{"formula": "In₃BN₂P₂", "sg": "#6", "xc": "r2SCAN meta-GGA", "ΔHf [eV per atom]": -0.12}
{"formula": "Ba-Mg-Ga compound BaMgGa₂", "sg": "#11", "xc": "r2SCAN meta-GGA", "worst-axis ρ0λ [×10⁻¹⁶ Ω m²]": 116}
{"formula": "La3Au4Ge4", "sg": "C2/m", "xc": "r2SCAN meta-GGA", "imaginary part of the interband dielectric function at 0.5 eV": 51, "imaginary part of the interband dielectric function at 0.75 eV": 35, "imaginary part of the interband dielectric function at 1 eV": 28, "imaginary part of the interband dielectric function at 1.25 eV": 24, "imaginary part of the interband dielectric function at 1.5 eV": 17, "imaginary part of the interband dielectric function at 2 eV": 17}
{"formula": "tetragonal ErPO₄", "case": "Oᵢ defect, Δμ at the growth limit of lowest defect ΔHf", "xc": "r2SCAN with HSE06 band edges", "defect formation energy at the valence band maximum (q = +1) [eV]": 2.56, "defect formation energy at the valence band maximum (q = 0) [eV]": 3.63, "defect formation energy at the valence band maximum (q = -1) [eV]": 7.36, "defect formation energy at the valence band maximum (q = -2) [eV]": 11.77}
{"formula": "SnV₄O₁₂ (tin vanadium oxide)", "sg": "#5", "xc": "r2SCAN shifted to the HSE06 gap", "RI at 589 nm (vibration direction 28° from a)": 2.04, "refractive index n for 589 nm light polarised at 48° to the c axis": 2.06, "RI at 589 nm (along b)": 2.13}
{"formula": "Cu₂O (copper oxide)", "sg": "#63", "xc": "r2SCAN+SOC", "remark": "The undoped crystal's own electrons and holes change the coefficient by 10 μV/K or more up to 10¹⁸ per cm³ at 600 K and up to 10¹⁹ at 900 K, and the second set's often at heavier doping and lower temperature too. Those values, of which some even have their sign reversed, hang on the gap, and on giving electrons and holes the same relaxation time. r2SCAN usually makes a gap too narrow. HSE06 gives these bands a gap of 1.89 eV", "intrinsic electrical conductivity in the a direction divided by the relaxation time at 600 K [×10¹⁸ per Ω m s]": 0.017, "intrinsic electrical conductivity in the a direction divided by the relaxation time at 900 K [×10¹⁸ per Ω m s]": 0.32, "intrinsic b-axis conductivity normalised by the relaxation time τ at 600 K [×10¹⁸ per Ω m s]": 0.011, "intrinsic b-axis conductivity normalised by the relaxation time τ at 900 K [×10¹⁸ per Ω m s]": 0.17, "intrinsic electrical conductivity in the c direction divided by the relaxation time at 600 K [×10¹⁸ per Ω m s]": 0.011, "intrinsic electrical conductivity in the c direction divided by the relaxation time at 900 K [×10¹⁸ per Ω m s]": 0.20}
{"formula": "C₉H₇Cl₂NO", "sg": "#2", "xc": "r2SCAN+rVV10", "me* (DOS) [m₀]": 2.8, "effective density of states at the conduction band edge at room temperature [cm⁻³]": 1.2e+20, "energy separation to the next conduction band [eV]": 0.27, "hole effective mass [m₀]": 5.0, "hole density-of-states effective mass [m₀]": 5.8, "valence band effective density of states Nv at room temperature [cm⁻³]": 3.5e+20}
{"formula": "Mg₂CoCr₃S₈ (magnesium cobalt chromium sulfide)", "sg": "#166", "xc": "r2SCAN meta-GGA", "mean on-site force constant Φii of Mg [N/m]": 116, "mean on-site force constant Φii of Co [N/m]": 210, "mean on-site force constant Φii of Cr [N/m]": 199, "mean on-site force constant Φii of S [N/m]": 153}
{"formula": "KMgP (potassium magnesium phosphide)", "sg": "#129", "xc": "r2SCAN meta-GGA", "me* (DOS) [m₀]": 0.24, "effective density of states at the conduction band edge at room temperature [cm⁻³]": 3e+18, "energy separation to the next conduction band [eV]": 0.19, "hole effective mass [m₀]": 0.96, "hole density-of-states effective mass [m₀]": 3.3, "valence band effective density of states Nv at room temperature [cm⁻³]": 1.5e+20}
{"formula": "CrMnNi2", "sg": "I4/mmm", "xc": "r2SCAN meta-GGA", "dNN(Cr–Ni) [Å]": 2.55, "dNN(Mn–Ni) [Å]": 2.55}
{"formula": "Rb₂PaF₆ (rubidium protactinium fluoride)", "sg": "#136", "xc": "HSE06 hybrid DFT", "calculated energy gap [eV]": 2.93}
{"formula": "Rb₃CrCl₆ (rubidium chromium chloride)", "sg": "#167", "xc": "r2SCAN+U+rVV10", "ab-plane effective electron mass [m₀]": 9.4, "conduction-band effective mass along c [m₀]": 12}
{"formula": "Na₂TiP₂ (sodium titanium phosphide)", "sg": "#72", "xc": "optB86b-vdW", "net spin moment [μ_B/atom]": 0.00}
{"formula": "YFe2SiP", "sg": "I4mm", "xc": "HISS", "calculated energy gap [eV]": 0.00}
{"formula": "Rb₃CePr₂Se₆ (rubidium cerium praseodymium selenide)", "sg": "#12", "xc": "r2SCAN+rVV10", "rubidium 4p occupation number per atom": 6.0, "barycentre of the filled part of the Rb 4p band referenced to the valence band edge Ev [eV]": -11.62, "cerium 5d occupation number per atom": 1.7, "cerium 4f occupation number per atom": 1.2, "barycentre of the filled part of the Ce 4f band referenced to the valence band edge Ev [eV]": -0.21, "praseodymium 5d occupation number per atom": 1.8}
{"formula": "NH₄LiPO₃F", "sg": "#14", "xc": "r2SCAN+rVV10", "vibrational Helmholtz free energy at 50 K [meV atom⁻¹]": 177, "vibrational Helmholtz free energy at 100 K [meV atom⁻¹]": 176, "vibrational Helmholtz free energy at 200 K [meV atom⁻¹]": 170, "vibrational Helmholtz free energy at 298 K [meV atom⁻¹]": 159, "vibrational Helmholtz free energy at 600 K [meV atom⁻¹]": 100, "vibrational Helmholtz free energy at 1000 K [meV atom⁻¹]": -19}